First-principles data

r2SCAN meta-GGA gives tetragonal SrCaCd<sub>2</sub>F<sub>8</sub> [I-4m2] an energy of formation of -3.4 eV per atom.

DFT-LDA gives NbIr [P2/m] an energy of formation of -0.5 eV per atom.